Simulation summary

At the r2SCAN level, Ba<sub>3</sub>GaO<sub>5</sub> in I4/mcm shows a volume of the unit cell of 619.2 Å³ and a number of atoms in the cell of 36.

According to PBEsol, ZrMoC<sub>2</sub> in P-6m2 has a unit-cell volume of 44.75 Å³, a number of atoms in the cell of 4 and a volume per atom of 11.19 Å³.

At the BEEF-vdW level, MnSO<sub>4</sub> in Cmcm shows a volume of the conventional unit cell (24 atoms) of 305.5 Å³.

At the r²SCAN+U level, Ga<sub>2</sub>MoO<sub>6</sub> in P4<sub>2</sub>/mnm shows a unit cell volume of 185.8 Å³ and a number of formula units Z of 2.

At the PET-OMAD-S (machine-learned potential) level, Ti<sub>2</sub>C in P-3m1 shows a conventional cell volume of 39.02 Å³ and a number of formula units Z of 1.

At the PET-OMat-S (machine-learned potential) level, In<sub>5</sub>N<sub>3</sub>Sb<sub>2</sub> in R-3m shows a unit-cell volume (hexagonal axes, 30 atoms) of 568.8 Å³.

At the PET-OMat-S (machine-learned potential) level, CaMn<sub>2</sub>Te<sub>3</sub> in P-3m1 (remark: not the ground state) shows a cell volume of 163.6 Å³ and a number of atoms in the cell of 6.

At the PET-OMat-S (machine-learned potential) level, In2GaSb3 in Imm2 shows a cell volume V (12 atoms) of 411.1 Å³.

According to r2SCAN, V<sub>2</sub>Mo<sub>3</sub> in R-3m has a volume of the conventional unit cell (hexagonal axes) of 220.1 Å³, a number of formula units Z of 3 and a volume per atom of 14.68 Å³.

At the PET-OMat-S (machine-learned potential) level, triclinic Na2AgTlBr5Cl in P1, No. 1 shows a unit cell volume of 301.5 Å³ and a number of atoms in the cell of 10.

According to HSE06, NbMo<sub>3</sub> in Immm has a unit cell volume of 127.4 Å³, a number of atoms in the cell of 8 and a volume per atom of 15.93 Å³.

According to HSE06, Li2RaSiSe4 in I-42m has a volume of the unit cell (16 atoms) of 417.7 Å³.

According to HSE06, WAgGa<sub>2</sub> in P4/mmm has a unit cell volume (4 atoms) of 63.10 Å³.

According to MACE-MPA-0 (machine-learned potential), Cs2TaOI5 in I4mm has a unit cell volume of 884.1 Å³, a number of formula units Z of 2 and a volume per atom of 49.11 Å³.

At the SevenNet-0 (machine-learned potential) level, Sr<sub>2</sub>TiZrO<sub>6</sub> in P4/mmm shows a volume of the unit cell of 135.2 Å³ and a number of formula units Z of 1.

At the PET-OMat-S (machine-learned potential) level, Ti<sub>2</sub>Ir<sub>2</sub>Co<sub>2</sub>MgGa in P-4m2 shows a conventional cell volume (Z = 1) of 110.8 Å³.

At the rev-vdW-DF2 level, MgSnF<sub>4</sub> in Pmn2<sub>1</sub> shows a unit-cell volume of 153.7 Å³ and a number of atoms in the cell of 12.

According to AM05, TiNbPt<sub>4</sub>Al<sub>2</sub> in P4/mmm has a unit cell volume of 119.6 Å³ and a number of formula units Z of 1.

According to PBE+D3(BJ), CaHg<sub>2</sub>As<sub>2</sub> in I4/mmm has a unit cell volume (Z = 2) of 250.6 Å³ and a volume per atom of 25.06 Å³.

According to PBEsol, Cu2Au in Cmcm has a cell volume of 159.8 Å³, a number of formula units Z of 4 and a volume per atom of 13.32 Å³.

According to r²SCAN+SOC, TaVN<sub>2</sub> in Pmm2 has a unit cell volume (Z = 1) of 38.85 Å³.

At the r2SCAN level, LiSiSe<sub>2</sub> in P-1 shows a cell volume V of 200.1 Å³ and a number of atoms in the cell of 8.

According to r2SCAN, Ba<sub>16</sub>Re<sub>6</sub>O<sub>37</sub> in C2/m has a volume of the unit cell of 1906 Å³, a number of atoms in the cell of 118 and a volume per atom of 16.15 Å³.

According to r2SCAN, Hf2W7 in P-3m1 has a unit-cell volume (Z = 1) of 150.9 Å³.

At the r2SCAN level, LaTa2N4 in Cmcm shows a volume of the unit cell of 348.0 Å³, a number of formula units Z of 4 and a volume per atom of 12.43 Å³.

At the r2SCAN level, BaMgF<sub>4</sub> in Cmcm shows a conventional cell volume (24 atoms) of 338.2 Å³.

According to r²SCAN+SOC, ZrAsSe in Immm has a volume of the unit cell of 247.8 Å³ and a number of formula units Z of 4.

At the r2SCAN level, PbSbF<sub>7</sub> in P2<sub>1</sub> shows a cell volume of 316.8 Å³ and a number of atoms in the cell of 18.

According to HSE06+D3, ZrS<sub>3</sub> in P2<sub>1</sub>/m has a unit-cell volume (Z = 2) of 168.8 Å³ and a volume per atom of 21.10 Å³.

According to HSE06, Sr<sub>4</sub>SeTe<sub>3</sub> in Cmmm has a unit cell volume of 574.0 Å³, a number of formula units Z of 2 and a volume per atom of 35.87 Å³.

According to PET-OMat-S (machine-learned potential), La2Pd4Pt2Si in C2/m has a unit cell volume of 342.8 Å³ and a number of atoms in the cell of 18.

According to r2SCAN, MgRuGe in Pnma has a unit cell volume (12 atoms) of 195.2 Å³.